Computed values

MS1 run on Ag1 Au1 Br10 K4 (P4mm) finished: unit cell volume = 555.3 Å³, number of atoms in the cell = 16
r2SCAN+SOC run on epsilon-Ag₃Sn finished: unit cell volume = 150.4 Å³, number of formula units Z = 2